First-principles data

CrPd$_2$Se$_2$ in Ibam by DFT-r2SCAN → electronic density of states at the Fermi level N(E$_F$) 0.30 per eV per atom
Mg2Au3Zn2 in Cmmm by DFT-r2SCAN → electronic density of states at the Fermi level N(E$_F$) 0.25 per eV per atom
Ac$_2$MnN$_4$ in P2$_1$/m by DFT-r2SCAN → electronic density of states at the Fermi level N(E$_F$) 0.35 per eV per atom
Ir$_6$MgTa$_5$ in Immm by DFT-r2SCAN → electronic density of states at the Fermi level N(E$_F$) 0.30 per eV per atom
In$_5$TiZr$_6$ in P2/m by DFT-r2SCAN → electronic density of states at the Fermi level N(E$_F$) 0.71 per eV per atom
AuSbYb in P6$_3$mc by DFT-r2SCAN → electronic density of states at the Fermi level N(E$_F$) 0.15 per eV per atom
HgBiAs in R3m by r²SCAN+rVV10 → electronic density of states at the Fermi level N(E$_F$) 0.17 per eV per atom
Hf6MnSn2 in P-62m by DFT-r2SCAN → electronic density of states at the Fermi level N(E$_F$) 0.63 per eV per atom
ordered ScIn$_{0.75}$Ga$_{0.25}$ in P4/mmm by DFT-r2SCAN → electronic density of states at the Fermi level N(E$_F$) 0.55 per eV per atom
Hf$_2$NiSi$_2$ in C2/m by DFT-r2SCAN → electronic density of states at the Fermi level N(E$_F$) 0.56 per eV per atom
ordered In$_{0.75}$Ga$_{0.25}$ in Cmcm by DFT-r2SCAN → electronic density of states at the Fermi level N(E$_F$) 0.44 per eV per atom
Cm in Fm$\bar{3}$m by DFT-r2SCAN → electronic density of states at the Fermi level N(E$_F$) 1.09 per eV per atom